Simulation summary

We ran r2SCAN+rVV10 on AgAu2NbTe4 (P-42m, #111) and found that its net moment per formula unit is 0.00 μB.
We ran HSEsol on AgSi2BP4 (I-42m) and found that its net moment per formula unit is 0.00 μB.
We ran DFT-HSE06 on strontium zinc oxide (Pnma, #62) and found that its net moment per formula unit is 0.00 μB.
We ran AM05 on Mn6InGaC2 (P4/mmm, #123) (remark: another spin order may be lower) and found that its net moment per formula unit is 9.68 μB.